Calculated properties

Calculations on Tutton salt Rb2Cr(SO4)2·6H2O with r2SCAN+U yield an energy above hull of 26 meV/atom and a density of 2.49 g/cm³.

With DFT-r2SCAN, we obtain for the cobalt rhodium sulfide Co3RhS6 [R-3] an energy above hull of 58 meV/atom, a cohesive energy of 4.23 eV/atom and a density of 5.05 g/cm³.

Calculations on F1 Mn1 O4 P1 [P2_1/c] with r2SCAN+U yield an energy above hull of 31 meV/atom and a density of 3.49 g/cm³.

Calculations on the strontium tin arsenide Sr14Sn3As12 [R3] with r2SCAN+rVV10 yield an energy above hull of 0.0 meV/atom, a cohesive energy of 3.80 eV/atom, a density of 4.85 g/cm³ and a formation energy with spin-orbit coupling of -1.240 eV/atom.

With DFT-r2SCAN, we obtain for ZnCrTeO6 [P-31c] an energy above hull of 62 meV/atom, a cohesive energy of 4.22 eV/atom, a density of 5.82 g/cm³ and a formation energy with spin-orbit coupling of -1.510 eV/atom.

With DFT-r2SCAN, we obtain for F1 La1 Te1 [P4/nmm] an energy above hull of 49 meV/atom, a cohesive energy of 5.38 eV/atom, a density of 6.66 g/cm³ and a formation energy with spin-orbit coupling of -3.017 eV/atom.

Calculations on Be2 Cs1 H2 P1 [Cmcm] with DFT-r2SCAN yield an energy above hull of 0.0 meV/atom, a cohesive energy of 3.17 eV/atom and a density of 2.86 g/cm³.

With r2SCAN+U, we obtain for the sodium nickel rhodium fluoride Na2NiRhF8 [Cmmm] an energy above hull of 66 meV/atom and a density of 3.80 g/cm³.

Calculations on Ag2 K1 P1 S4 [I-42m] with DFT-r2SCAN yield an energy above hull of 0.0 meV/atom, a cohesive energy of 3.32 eV/atom and a density of 3.79 g/cm³.

Calculations on the silver palladium scandium oxide Ag3PdSc3O8 [C2/m] with DFT-r2SCAN yield an energy above hull of 70 meV/atom, a cohesive energy of 5.20 eV/atom and a density of 5.40 g/cm³.

Calculations on BaMgAsF [P4/nmm] with DFT-r2SCAN yield an energy above hull of 0.0 meV/atom, a cohesive energy of 4.20 eV/atom and a density of 4.57 g/cm³.

With r2SCAN+rVV10, we obtain for C13H18N2O [P2_1] an energy above hull of 133 meV/atom, a cohesive energy of 4.69 eV/atom and a density of 1.25 g/cm³.

Calculations on LaSbS3 [Pnma] with DFT-r2SCAN yield an energy above hull of 41 meV/atom, a cohesive energy of 4.44 eV/atom, a density of 4.99 g/cm³ and a formation energy with spin-orbit coupling of -1.365 eV/atom.

With r2SCAN+rVV10, we obtain for C10H18Cu3N4O16P4 [P-1] an energy above hull of 209 meV/atom, a cohesive energy of 4.67 eV/atom and a density of 2.56 g/cm³.

Calculations on Mg2CrV3O8 [R-3] with r2SCAN+U yield an energy above hull of 2 meV/atom and a density of 4.26 g/cm³.

Calculations on erbium(III) iodide [C2/m] with r2SCAN+rVV10 (remark: 4f levels left out) yield an energy above hull of 0.0 meV/atom, a density of 5.47 g/cm³ and a formation energy with spin-orbit coupling of -1.578 eV/atom. Measurements on ErI3 (hexagonal, R-3) find a density of 5.5 g/cm³ (298 K). Measurements on ErI3 (β) find a formation enthalpy of -140 kcal/mol (298 K).

With r2SCAN+rVV10, we obtain for C14H6CuN7 [C222_1] an energy above hull of 352 meV/atom, a cohesive energy of 5.47 eV/atom and a density of 1.53 g/cm³.

With DFT-r2SCAN, we obtain for the sodium strontium vanadium oxide Na2SrV2O7 [R32] an energy above hull of 71 meV/atom, a cohesive energy of 5.39 eV/atom and a density of 2.61 g/cm³.

Calculations on the cesium titanium bromide Cs3TiBr7 [P4/mbm] with r2SCAN+rVV10 yield an energy above hull of 44 meV/atom, a cohesive energy of 3.38 eV/atom and a density of 4.13 g/cm³.

Calculations on KBe2AsH2 [Cmcm] with DFT-r2SCAN yield an energy above hull of 0.0 meV/atom, a cohesive energy of 3.06 eV/atom and a density of 2.35 g/cm³.

Calculations on the lithium manganese chloride Li5MnCl8 [Cmmm] with r2SCAN+U yield an energy above hull of 4 meV/atom and a density of 2.30 g/cm³.

With r2SCAN+rVV10, we obtain for benzenesulfonamide [Pc] an energy above hull of 222 meV/atom, a cohesive energy of 4.74 eV/atom and a density of 1.61 g/cm³.

With r2SCAN+rVV10, we obtain for thallium calcium chloride [Cmcm] an energy above hull of 0.0 meV/atom, a cohesive energy of 3.89 eV/atom, a density of 4.22 g/cm³ and a formation energy with spin-orbit coupling of -2.154 eV/atom. Measurements on TlCaCl3 (phase not stated) find a density of 3.77 g/cm³.

With DFT-r2SCAN, we obtain for intermetallic Ba3Ag [Cmcm] an energy above hull of 9 meV/atom, a cohesive energy of 2.37 eV/atom and a density of 4.29 g/cm³.